Computed values

[DFT (r2SCAN)] rubidium lead iodide [R-3c] (remark: doubtful: the result may have an error that comes from the set-up or the analysis): average electron effective mass = 0.29 m_e
[DFT (r2SCAN)] HgScAlSe2Te2 [C2], on the lattice of HgAlGaSe2Te2: average electron effective mass = 0.24 m_e
[r2SCAN+rVV10] NpSrLi2Br8 [P-1]: average electron effective mass = 16.00 m_e
[DFT (r2SCAN)] SrCaLaSbO6 [P-1]: average electron effective mass = 0.79 m_e
[DFT (r2SCAN)] ScLi5Cl8 [Cmmm]: average electron effective mass = 7.40 m_e
[r2SCAN+rVV10] NaICl3 [C2/m]: average electron effective mass = 1.40 m_e
[TPSS] MoSr2O5 [I4mm]: average electron effective mass = 6.50 m_e
[DFT (r2SCAN)] MoPr6O12 [R-3]: average electron effective mass = 10.00 m_e
[DFT (r2SCAN)] maricite-type VMgAgO4: average electron effective mass = 2.80 m_e
[DFT (r2SCAN)] barium nitridoborate [Immm]: average electron effective mass = 1.10 m_e
[DFT-PBEsol] SnPb4Se2Te3 [R-3m] (remark: doubtful: the gap is so narrow that the bands may be inverted): average electron effective mass = 0.12 m_e
[DFT (r2SCAN)] K3PbCd2F9 [P-3m1]: average electron effective mass = 0.54 m_e
[r2SCAN+rVV10] PaCuFrSe3 [Cmcm]: average electron effective mass = 7.00 m_e
[r2SCAN+rVV10] scandium iodate [R-3]: average electron effective mass = 1.70 m_e
[rVV10] ZnC2N2S2 [C2/m]: average electron effective mass = 1.17 m_e
[DFT (r2SCAN)] Np3ZnNa4N8 [R-3m]: average electron effective mass = 3.60 m_e
[DFT (r2SCAN)] Ca3Al3N5 [P-1]: average electron effective mass = 0.40 m_e